Computed values

Formula  Space group  Case  Method  Remark  Result  experiment
β-Ga2O3  C2/m  Be on Ga's site next to Be on Ga's site  DFT (r2SCAN)  -  lowest energy found relative to the nearest pair (charge -2, 4.34 Å apart) -0.15 eV  -
zircon-type GdVO4  -  -0.75% biaxial strain in the (100) plane  hybrid DFT (HSE06)  -  theoretical band gap 4.47 eV  -
La2NiGa12  P4/nbm  -  DFT (r2SCAN)  -  mean Bader basin volume (La) 22.6 Å³; mean Bader basin volume (Ni) 14.7 Å³; mean Bader basin volume (Ga) 18.7 Å³  -
Au/β-Ga2O3(010)  -  -  r2SCAN with HSE06 band edges  this method failed its lab check  electron barrier 1.45 eV; hole barrier 2.74 eV  Au on Ga2O3 (β): Schottky barrier for electrons 1.97 eV (single crystal, (010) face, 300 K, inhomogeneous barrier, C-V)
HoInSnCl6  P312, No. 149  -  r2SCAN+rVV10  4f levels left out  energy above hull 59 meV/atom; density 3.58 g/cm³; formation energy with spin-orbit coupling -1.784 eV/atom  -
HgSbP  Cm, No. 8  -  rVV10  doubtful: it relaxed to a cell whose proportions differ from the given one's by over 8%  lowest optical phonon at the zone centre (negative if imaginary) 26.76 cm⁻¹  -
Sr2Pd2Pb  C2/c  -  DFT (r2SCAN)  -  colour CIELAB (L*) 77; colour CIELAB (a*) -1; colour CIELAB (b*) 7; colour CIELAB (C*) 7  -
Sc6NiCu  I4/mmm, No. 139  -  DFT (r2SCAN)  -  density 3.91 g/cm³  -
Sr13YCu27PdO28  P1, No. 1  -  B3LYP  -  volume 15.8 Å³/atom  -
Mn2Ge  Pnma, No. 62  -  DFT (r2SCAN)  -  resistivity times mean free path along worst axis 24.8 ×10⁻¹⁶ Ω m²  -
γ-LiBO2  -  -  AMSET without the carriers' screening of phonons (r2SCAN's bands fitted to HSE06's, with spin-orbit coupling)  -  share of polar phonons in the pure crystal's scattering of electrons at 900 K 96 %; ratio of the best axis's peak power factor with electrons at 900 K by AMSET to the worst axis's at that doping 1.1; peak power factor with electrons at 900 K by AMSET along the best axis 2.6 μW/(cm K²); conductivity with 10¹⁹ electrons per cm³ at 900 K by AMSET 13 S/cm; mobility with 10¹⁹ electrons per cm³ at 900 K by AMSET 8 cm²/(V s)  -
Sr2Ag4ZnAl3  P-4m2, No. 115  -  DFT (r2SCAN)  -  reflectance (450 nm) 69 %; reflectance (550 nm) 73 %; reflectance (633 nm) 73 %; reflectance (650 nm) 72 %  -
CsAgZrS3  Cmcm, No. 63  -  DFT (r2SCAN)  -  electronic permittivity by r2SCAN 6.57  -
LaV3O9  P2_1/m, No. 11  Mo_V, site 4f at 0.44 0.57 0.3  r2SCAN with HSE06 band edges  -  transition level above valence band (+1/0) 3.22 eV; transition level below conduction band (+1/0) 0.99 eV  -
formic acid (CH2O2)  -  -  r2SCAN+rVV10  -  field gradient Vzz (C) 4.50 ×10²¹ V/m²; field gradient's asymmetry (C) 0.79  -
YBr3  R-3, No. 148  -  DFT (r2SCAN)  -  electron effective mass 1.90 m_e  -
rock-salt YN  -  -  DFT (r2SCAN)  -  band gap's slope at 300 K (by thermal expansion) 0.04 meV/K; band gap's zero point shift (by thermal expansion) 9 meV; band gap's shift at 300 K (by thermal expansion) 17 meV  -
VNi2Ga/InAlAs2(001)  -  -  r2SCAN with HSE06 band edges  this method failed its lab check  electron barrier 0.16 eV; hole barrier 1.20 eV  -
Sc5As4Se  Immm, No. 71  (011) face, half a plane of Se termination above Sc  DFT (r2SCAN)  -  surface energy 0.93 J/m2  -
Cu3Bi  I4/mmm, No. 139  -  DFT (r2SCAN)  -  volume 15.7 Å³/atom  -
MnFe14Co  Cmmm, No. 65  -  DFT (r2SCAN)  -  volume 11.9 Å³/atom  -
La4Ir3Cu  Pmm2, No. 25  -  DFT (r2SCAN)  -  theoretical band gap with spin-orbit coupling 0.00 eV  -
GaAl3As4  P-43m, No. 215  electrons as charge carriers  HSE06 with spin–orbit coupling  -  highest power factor over relaxation time (300 K) 8.7 ×10¹⁰ W/(m K² s); highest power factor over relaxation time (600 K) 29 ×10¹⁰ W/(m K² s); highest power factor over relaxation time (900 K) 60 ×10¹⁰ W/(m K² s)  -
La6Co13Sb  I4/mcm, No. 140  -  DFT (r2SCAN)  -  log moment slope with log volume 0.57; hydrostatic bulk modulus 78.9 GPa  -
LaTiGe3  P6_3/mmc, No. 194  free holes  HSE06 with spin–orbit coupling  -  highest power factor over relaxation time (300 K) 0.010 ×10¹⁰ W/(m K² s)  -
InGa2PSb2  Cm  (010) surface, 4.2 Å film  DFT-PBEsol  -  surface energy 0.44 J/m2  -
Sc2Co2Ge  C2/c, No. 15  -  DFT (r2SCAN)  -  elastic constant (C44) 46.9 GPa; elastic constant (C55) 55.3 GPa; elastic constant (C66) 63.9 GPa; elastic constant (C15) -20.1 GPa; elastic constant (C25) 9.0 GPa; elastic constant (C35) -8.0 GPa  -
C13H13F3N2O4S  P-1, No. 2  -  r2SCAN+rVV10  -  electron mass (along [01−1]) 1.5 m_e; electron mass (at 23° from [110]) 29 m_e; electron mass (at 23° from [1−10]) 46 m_e  -
BaMg2Si2  I4/mmm, No. 139  -  r2SCAN with spin–orbit coupling  The undoped crystal's own electrons and holes change the coefficient by 10 μV/K or more up to 10²¹ per cm³ at 300 K, up to 10²¹ at 600 K and up to 10²¹ at 900 K, and the second set's often at heavier doping and lower temperature too. Those values, of which some even have their sign reversed, hang on the overlap, and on giving electrons and holes the same relaxation time. r2SCAN can close a real gap. HSE06 gives these bands no gap  undoped conductivity over relaxation time (a, 300 K) 89 ×10¹⁸ per Ω m s; undoped conductivity over relaxation time (a, 600 K) 92 ×10¹⁸ per Ω m s; undoped conductivity over relaxation time (a, 900 K) 97 ×10¹⁸ per Ω m s; undoped conductivity over relaxation time (c, 300 K) 56 ×10¹⁸ per Ω m s; undoped conductivity over relaxation time (c, 600 K) 63 ×10¹⁸ per Ω m s; undoped conductivity over relaxation time (c, 900 K) 78 ×10¹⁸ per Ω m s  -
chalcopyrite BeSiAs2  -  -  r2SCAN shifted to the HSE06 gap  -  refractive index at long wavelengths 3.06; electronic permittivity 9.34; refractive index at 589 nm 3.35; birefringence at long wavelengths 0.004; birefringence at 589 nm 0.001; onset of direct absorption at 1 per μm 2.89 eV  -
O0.625Al0.25Hf0.125 glass  -  Ga_Al, mean over sites  hybrid DFT (HSE06)  this method failed its lab check; a learned potential made the glass  effective correlation energy U (charge -1) -1.13 eV  -
SrRhRuO6  P312, No. 149  -  PBEsol+U  without LO-TO splitting  highest zone-center phonon 636 cm-1  -